Computed values

| formula | space group | method | result |
|---|---|---|---|
| CsCuNpTe<sub>3</sub> | Cmcm | r²SCAN+rVV10 | energy separation to the next valence band of the same spin 0.01 eV |
| NpO<sub>10</sub>P<sub>2</sub>Zn<sub>2</sub> | C2/m | r2SCAN | energy separation to the next valence band of the same spin 0.15 eV; energy spacing ΔE between the α- and β-spin valence-band tops 0.18 eV |
| Lu<sub>5</sub>O<sub>12</sub>Os<sub>2</sub> | C2/m | r2SCAN | energy separation to the next valence band of the same spin 0.00 eV |
| Co<sub>2</sub>IrO<sub>6</sub> | P4<sub>2</sub>/mnm | r²SCAN+U | energy separation to the next valence band of the same spin 0.16 eV |
| NiAlCr4S8 | F-43m | r2SCAN | energy separation to the next valence band of the same spin 0.00 eV |
| CeRb<sub>2</sub>S<sub>4</sub>Y | P2/m | r²SCAN+rVV10 | energy separation to the next valence band of the same spin 2.00 eV; energy spacing ΔE between the α- and β-spin valence-band tops 2.03 eV |
| layered double perovskite Bi<sub>2</sub>Cl<sub>12</sub>Cs<sub>4</sub>Mn | - | r²SCAN+U+rVV10 | energy separation to the next valence band of the same spin 0.15 eV |
| BaLaCuO4 | I4mm | r2SCAN | energy separation to the next valence band of the same spin 0.21 eV |